First-principles data

- Sc2TiN3 (I4/mmm): r²SCAN ⟨ε2^inter⟩ (800–2500 nm) 0.78
- In2Pd8Se (Immm): r²SCAN ⟨ε2^inter⟩ (800–2500 nm) 35
- Ir4Ti3Mg (R-3m): r²SCAN ⟨ε2^inter⟩ (800–2500 nm) 28
- BiAu2Ba2 (Immm): r2SCAN+rVV10 ⟨ε2^inter⟩ (800–2500 nm) 14
- Ni2AgIn2 (P4/mbm): r²SCAN ⟨ε2^inter⟩ (800–2500 nm) 18
- Rh3La4Ge (Pmm2): r²SCAN ⟨ε2^inter⟩ (800–2500 nm) 28
- NiTi10Sb5 (I422): r²SCAN ⟨ε2^inter⟩ (800–2500 nm) 39
- Y4GeSi3 (Pmm2): r²SCAN ⟨ε2^inter⟩ (800–2500 nm) 17
- Ga5Ni2Hf (I4/mmm): r²SCAN ⟨ε2^inter⟩ (800–2500 nm) 33
- Cu2La3Si4 (C2/m): r²SCAN ⟨ε2^inter⟩ (800–2500 nm) 21
- Rh3Sr4C5 (C2/m): r²SCAN ⟨ε2^inter⟩ (800–2500 nm) 14
- Cu2Si (Immm): r²SCAN ⟨ε2^inter⟩ (800–2500 nm) 48